Calculated properties

Eu2Co3RuSi4 [C222] by r2SCAN (remark: another spin order may be lower) -> magnetic moment 13.71 μB per formula unit
Mg2MnIBr5 [Cm] by DD-RSH-CAM (remark: another spin order may be lower) -> magnetic moment 5.00 μB per formula unit
Y3VO6 [Cmc2_1] by PBE+U -> magnetic moment 2.0 μB per formula unit
PaC2 [I4/mmm] by r2SCAN -> magnetic moment 0.00 μB per formula unit
C3H3S2Br [Fmm2] by r2SCAN+D4 -> magnetic moment 0.00 μB per formula unit
HfSn2O4 [P42/mbc] by r2SCAN -> magnetic moment 0.00 μB per formula unit
LaDyO3 [Pnma] by PBEsol (remark: 4f moments left out) -> magnetic moment 0.00 μB per formula unit
CaOsB [P63/mmc] by r2SCAN -> magnetic moment 0.00 μB per formula unit